{"compound": "CsTi9N12", "space_group": "C2/m", "method": "r2SCAN", "total magnetic moment [μB per formula unit]": 0.00}
{"compound": "Ca2GdO3", "space_group": "Immm", "method": "r²SCAN+rVV10", "total magnetic moment [μB per formula unit]": 0.00}